DFT results

Crystal	Symmetry	Theory	Phonon free energy F<sub>ph</sub>(50 K) [meV/atom]	Phonon free energy F<sub>ph</sub>(100 K) [meV/atom]	Phonon free energy F<sub>ph</sub>(200 K) [meV/atom]	Phonon free energy F<sub>ph</sub>(298 K) [meV/atom]	Phonon free energy F<sub>ph</sub>(600 K) [meV/atom]	Phonon free energy F<sub>ph</sub>(1000 K) [meV/atom]
Gd3SbO7	Cmcm	DFT-r2SCAN	60	58	47	28	-68	-251
BaCrF5	P212121	r2SCAN+U	51	48	35	13	-94	-293
monoclinic AlCa<sub>2</sub>F<sub>8</sub>	C2/m, monoclinic	DFT-r2SCAN	53	52	41	21	-77	-264